Computed values

GdBaF5 (C2/c, No. 15) | r²SCAN | phonon entropy Sph(50 K) 18.2 J/(mol K) | phonon entropy Sph(100 K) 59.5 J/(mol K) | phonon entropy Sph(200 K) 139.3 J/(mol K) | phonon entropy Sph(298 K) 198.8 J/(mol K) | phonon entropy Sph(600 K) 313.6 J/(mol K) | phonon entropy Sph(1000 K) 401.1 J/(mol K)
Ir3CoLa8 (R-3m, No. 166) | r2SCAN+rVV10 | E_above_hull 63 meV per atom | E_coh per atom 5.58 eV per atom | density of states at the Fermi energy 0.91 per eV per atom | unenhanced Sommerfeld coefficient γ 25.8 mJ/(mol K²) | crystal density 7.89 g/cm3 | E_form (SOC) -0.430 eV per atom
AlSc2Y (Immm, No. 71) | r²SCAN | E_above_hull 47 meV per atom | E_coh per atom 4.18 eV per atom | density of states at the Fermi energy 1.03 per eV per atom | unenhanced Sommerfeld coefficient γ 9.68 mJ/(mol K²) | crystal density 3.51 g/cm3
Rh7Y2P4 (Pmn21, No. 31) | r²SCAN | E_above_hull 1 meV per atom | E_coh per atom 5.71 eV per atom | density of states at the Fermi energy 0.49 per eV per atom | unenhanced Sommerfeld coefficient γ 14.8 mJ/(mol K²) | crystal density 8.49 g/cm3
BaCoNiAs2 (I-4m2) | PBEsol+DMFT | electronic specific-heat coefficient γ 15.515 mJ/(mol K²)
ZnRh3B (P63/mmc, No. 194) | r²SCAN | E_above_hull 115 meV per atom | E_coh per atom 5.07 eV per atom | density of states at the Fermi energy 0.96 per eV per atom | unenhanced Sommerfeld coefficient γ 11.30 mJ/(mol K²) | crystal density 10.02 g/cm3
SnAl4Zn3Ba2 (P-4m2, No. 115) | r²SCAN | E_above_hull 59 meV per atom | E_coh per atom 2.91 eV per atom | density of states at the Fermi energy 0.37 per eV per atom | unenhanced Sommerfeld coefficient γ 8.7 mJ/(mol K²) | crystal density 4.97 g/cm3 | E_form (SOC) -0.297 eV per atom
Sn3Rh2Ti3 (P-62m, No. 189) | r²SCAN | E_above_hull 81 meV per atom | E_coh per atom 4.88 eV per atom | density of states at the Fermi energy 0.67 per eV per atom | unenhanced Sommerfeld coefficient γ 12.64 mJ/(mol K²) | crystal density 8.22 g/cm3 | E_form (SOC) -0.537 eV per atom
Rh6WV (P4/mmm, No. 123) | r²SCAN | E_above_hull 24 meV per atom | E_coh per atom 5.99 eV per atom | density of states at the Fermi energy 0.58 per eV per atom | unenhanced Sommerfeld coefficient γ 10.88 mJ/(mol K²) | crystal density 12.85 g/cm3 | E_form (SOC) -0.327 eV per atom
TiAl (R-3m), (0001) surface, 9.1 Å film | PBEsol+DMFT | electronic specific-heat coefficient γ 2.602 mJ/(mol K²)
Cr3GaC (Cmcm), (110) surface, 5.4 Å film | PBEsol+DMFT | electronic specific-heat coefficient γ 29.060 mJ/(mol K²)
Ni61Al25Nb9Ta5 glass (at.%) | r²SCAN (remark: a learned potential made the glass; some cells are partly ordered) | DOS at EF 0.62 per eV per atom | bare band specific-heat coefficient γb 1.8 ×10⁻⁴ k_B/K per atom
MnFe7 (I4/mmm) | r²SCAN | phonon entropy Sph(50 K) 12.0 J/(mol K) | phonon entropy Sph(100 K) 57.6 J/(mol K) | phonon entropy Sph(200 K) 154.4 J/(mol K) | phonon entropy Sph(298 K) 224.8 J/(mol K) | phonon entropy Sph(600 K) 358.4 J/(mol K) | phonon entropy Sph(1000 K) 458.4 J/(mol K)
AgPd9Hf2 (P4/mmm, No. 123) | r²SCAN | E_above_hull 4 meV per atom | E_coh per atom 5.00 eV per atom | density of states at the Fermi energy 0.39 per eV per atom | unenhanced Sommerfeld coefficient γ 11.0 mJ/(mol K²) | crystal density 12.52 g/cm3 | E_form (SOC) -0.626 eV per atom
Sn4NaSe5 (I4/m, No. 87) | r2SCAN+rVV10, harmonic | upper edge divided by lower edge of the lowest-frequency gap in the r2SCAN phonon spectrum (set to 1 without a gap) 1.13 | phonon zero-point energy computed with the r2SCAN functional 18.2 meV per atom | phonon entropy at 298 K calculated with r2SCAN 459 J/(mol K)
MoCu3S4 (P-43m, No. 215) | r²SCAN | phonon entropy Sph(50 K) 31.2 J/(mol K) | phonon entropy Sph(100 K) 88.0 J/(mol K) | phonon entropy Sph(200 K) 184.8 J/(mol K) | phonon entropy Sph(298 K) 253.6 J/(mol K) | phonon entropy Sph(600 K) 386.4 J/(mol K) | phonon entropy Sph(1000 K) 486.4 J/(mol K)